formula  space group  functional  isobaric heat capacity C_p at 300 K (PBEsol) [J/(mol K)]
LaCuSi  P63/mmc  PBEsol, quasi-harmonic to first order, at constant pressure, with the electrons' part, if any  72.6